Simulation summary

CaGa₂As₂ (space group R-3m) by r²SCAN => percent change of axes for 1 percent of volume (a) 0.31, percent change of axes for 1 percent of volume (c) 0.37